Compound & Space group & Theory & Result \\
\hline
Na₆NiF₈ & Fm3̄m & r2SCAN+U & cell volume V (Z = 4) 764.4 Å³; volume per atom 12.74 Å³ \\
Mg₂TlAl & F4̄3m & MS2 & cell volume (16 atoms) 353.1 Å³ \\
Ta₂TiC₃ & Immm & SG4 & cell volume V 127.4 Å³; number of formula units Z 2 \\
Mg2Al2O5 & Imma & DFT (r2SCAN) & unit cell volume 1348 Å³; number of atoms in the cell 144 \\
FeBrCl & Pmn2₁ & r2SCAN+U+rVV10 & cell volume V 136.3 Å³; number of atoms in the cell 6; volume per atom 22.71 Å³ \\
Mg₃Ni₇As₄ & C2/m & DFT (r2SCAN) & cell volume 384.2 Å³; number of atoms in the cell 28 \\
Ag₃Pt & Pm3̄m & SevenNet-l3i5 (machine-learned potential) & cell volume 69.07 Å³; number of atoms in the cell 4 \\
Al₃SbAs₂ & I4̄m2 & DFT (LDA) & cell volume 290.2 Å³; number of formula units Z 2 \\
H3BO3 & P6/m & DFT-PBE & unit-cell volume 184.9 Å³; number of formula units Z 2 \\
BiScSe3 & P63/mmc & r2SCAN+rVV10 & volume of the unit cell 285.6 Å³; number of atoms in the cell 10 \\
C14H10N4S4 & C2/m & r2SCAN+D3(BJ) & unit cell volume (Z = 2) 696.4 Å³; volume per atom 10.88 Å³ \\
BaPbHfZrO₆ & F4̄3m & hybrid DFT (HSE06) & unit cell volume (Z = 4) 576.8 Å³ \\
MgZnSnSiO₆ & R3 & DFT-PBEsol & cell volume V (hexagonal axes) 305.3 Å³; number of formula units Z 3 \\
famatinite-type In₃GaAs₄ & - & DFT-PBEsol & unit cell volume 428.1 Å³; number of formula units Z 2; volume per atom 26.75 Å³ \\
La₂SbO₂ & I4/mmm & DFT-PBEsol & volume of the conventional unit cell (10 atoms) 222.6 Å³; volume per atom 22.26 Å³ \\
FeCr₂Se₄ & C2/m & MACE-MPA-0 (machine-learned potential) & unit-cell volume 268.4 Å³; number of atoms in the cell 14 \\